Simulation summary

* Mg2PtAg3O6, (010) film, about 14 Å thick ({11-20} on the underlying hexagonal axes): DFT (LDA) work function Φ 5.00 eV
* YbAu2Si2(101) surface (space group I4/mmm, #139), terminated by Au over Si: DFT-r2SCAN work function Φ 4.90 eV
* SrAgCrTe3(010) surface (space group P21/m, #11), slab thickness = 4.2 Å: r2SCAN+rVV10 work function Φ 4.80 eV
* TaNiP8(0001) surface (space group P-31c, #163), terminated by half a layer of Ni over P: DFT-r2SCAN work function Φ 4.70 eV
* Ba4SrAu3(100) surface (space group Cc, #9), terminated by Sr over Au: DFT-r2SCAN work function Φ 2.50 eV
* BaNi2Al5(011) surface (space group Immm, #71), terminated by Al over Ni: DFT-r2SCAN work function Φ 4.25 eV
* LaRhIn2 (space group Cmcm), (001) surface, 4.0 Å film: DFT-r2SCAN work function Φ 3.75 eV
* MgAu2O3(11-20) surface (space group P6322, #182): DFT-r2SCAN work function Φ 6.00 eV
* C14 Laves phase TbTc2(0001) surface, terminated by half a layer of Tc over Tb: DFT-r2SCAN work function Φ 2.70 eV
* NbRh (space group P2/m), (110) surface: DFT-r2SCAN work function Φ 4.35 eV
* V2W(105) surface (space group I4/mmm, #139): DFT-r2SCAN work function Φ 4.33 eV
* CoMn2N3(10-11) surface (space group P-3m1, #164): DFT-r2SCAN work function Φ 4.04 eV
* TiCu4 (space group Pnma), (100) surface, 6.7 Å film: DFT-PBEsol work function Φ 4.42 eV
* TiW7(112) surface (space group P4/mmm, #123): r2SCAN+rVV10 work function Φ 4.92 eV
* ZrGaGe2 (space group Cmcm), (001) surface: DFT-r2SCAN work function Φ 4.21 eV
* Mn5PdPt4 (space group P4/m), (312) surface: DFT-r2SCAN work function Φ 4.33 eV
* TiRh8 (space group I4/mmm), (301) surface: DFT-r2SCAN work function Φ 4.95 eV
* CrMn2GeC(101) surface (space group I4/mcm, #140), terminated by Mn over CrGe, Mn and C: DFT-r2SCAN work function Φ 4.36 eV
* La3InO3 (space group C2/m), (100) surface, ending in O over In: DFT-r2SCAN work function Φ 2.96 eV
* EuAuSb(10-12) surface (space group P63/mmc, #194), terminated by AuSb over 2 Eu: r2SCAN+rVV10 work function Φ 3.85 eV
* B2 YCd (space group Pm-3m), (111) surface, ending in half a plane of Cd over Y: DFT-r2SCAN work function Φ 3.25 eV
* V2Fe3Ge2(10-11) surface (space group R3m, #160), terminated by V over Fe, Ge, Fe, V and Fe: DFT-r2SCAN work function Φ 3.67 eV
* Ti4CN(001) surface (space group P21/c, #14), terminated by 2 Ti over CN: DFT-r2SCAN work function Φ 2.84 eV
* Hf4Os5Al(110) surface (space group P4/mmm, #123): DFT-r2SCAN work function Φ 4.69 eV